Calculated properties

PBEsol+DMFT run on MoSi2-type Cr₂Al finished: electronic heat capacity coefficient γ = 9.648 mJ/(mol K²)
PBEsol+DMFT run on NbCo2 (P63/mmc), -4.5% biaxial strain in the (10-10) plane finished: electronic heat capacity coefficient γ = 18.255 mJ/(mol K²); vs lab value: unstrained NbCo2 (MgCu2 type, Fd-3m): Sommerfeld coefficient 18.9 mJ/(mol K²)
PBEsol+DMFT run on Ti₃PbB (Pm-3m) finished: electronic heat capacity coefficient γ = 11.845 mJ/(mol K²)
PBEsol+DMFT run on W2Ru7Co (P3m1), +6.75% shear strain between [1-100] and [0001] finished: electronic heat capacity coefficient γ = 29.06 mJ/(mol K²)
PBEsol+DMFT run on 1T-niobium ditelluride (NbTe2) finished: electronic heat capacity coefficient γ = 6.192 mJ/(mol K²); vs lab value: NbTe2 (C2/m): Sommerfeld coefficient 3 mJ/(mol K²)
PBEsol+DMFT run on Nb₂VSi₂ (P4/mbm) finished: electronic heat capacity coefficient γ = 13.545 mJ/(mol K²)
PBEsol+DMFT run on CrPt₂ (I4/mmm) finished: electronic heat capacity coefficient γ = 14.643 mJ/(mol K²)
PBEsol+DMFT run on L12 PtPd₃ finished: electronic heat capacity coefficient γ = 17.280 mJ/(mol K²)
PBEsol+DMFT run on ScTiO (P4/nmm), (110) face, 6.6 Å film finished: electronic heat capacity coefficient γ = 8.133 mJ/(mol K²)
PBEsol+DMFT run on Mg₂NiAg (P4/mmm) finished: electronic heat capacity coefficient γ = 4.948 mJ/(mol K²)
PBEsol+DMFT run on MgNb₂C (R3m) finished: electronic heat capacity coefficient γ = 4.752 mJ/(mol K²)
PBEsol+DMFT run on HfNi₂Si₂ (I4/mmm) finished: electronic heat capacity coefficient γ = 5.815 mJ/(mol K²)
PBEsol+DMFT run on PtV₂Te₆ (C2/m), isolated sheet, 1 layer finished: electronic heat capacity coefficient γ = 74.628 mJ/(mol K²)
PBEsol+DMFT run on Co₄NiIn₅ (P4/mmm) finished: electronic heat capacity coefficient γ = 34.00 mJ/(mol K²)
PBEsol+DMFT run on IrRh₄ (I4/m) finished: electronic heat capacity coefficient γ = 17.070 mJ/(mol K²)
PBEsol+DMFT run on YFePdSi₂ (I-4m2) finished: electronic heat capacity coefficient γ = 13.215 mJ/(mol K²)
PBEsol+DMFT run on NbSi (P2₁3), (001) face, 5.0 Å film finished: electronic heat capacity coefficient γ = 3.768 mJ/(mol K²)
PBEsol+DMFT run on CV₂ (P-3m1) finished: electronic heat capacity coefficient γ = 3.123 mJ/(mol K²); vs lab value: VC0.5 (alloy, orthorhombic, Pbcn): Sommerfeld coefficient 2.27 mJ/(mol K²)
PBEsol+DMFT run on Ta₃Co₂In₃ (P-62m) finished: electronic heat capacity coefficient γ = 32.984 mJ/(mol K²)
PBEsol+DMFT run on LaNi₂GeN (Cmcm), (100) face, 3.7 Å film finished: electronic heat capacity coefficient γ = 11.395 mJ/(mol K²)
PBEsol+DMFT run on NbTa₂Ge₂Si₄ (Fmm2) finished: electronic heat capacity coefficient γ = 6.066 mJ/(mol K²)
PBEsol+DMFT run on Ir₃Co (I4/mmm), +1% uniaxial strain along [001] finished: electronic heat capacity coefficient γ = 15.440 mJ/(mol K²)
PBEsol+DMFT run on La₂NiP₂ (I4/mmm) finished: electronic heat capacity coefficient γ = 1.705 mJ/(mol K²)
PBEsol+DMFT run on LaRu₂SiGeN (I4mm) finished: electronic heat capacity coefficient γ = 4.782 mJ/(mol K²)